DFT results

## ZrNb2Fe4Si (space group R3m)
DFT (PBEsol) results
B_0: 204 GPa

## As2Se3 (space group C2/m), Ge on As's site, site 4i at 0.3 0 0.86
r2SCAN+rVV10 with HSE06 band edges results
ZPL of the conduction-band-to-defect transition (initial charge state 0): 0.57 eV
lattice reorganization energy λ (e⁻ capture, initial q = 0): 0.20 eV
average phonon energy for electron capture in charge state 0: 20 meV
lower bound on the electron–phonon coupling strength (Huang–Rhys S) for electron capture at defect charge 0: 9.8
classical barrier for nonradiative electron capture in the 0 charge state: 0.18 eV
luminescence band maximum for radiative capture of an electron by the defect with charge 0: 0.37 eV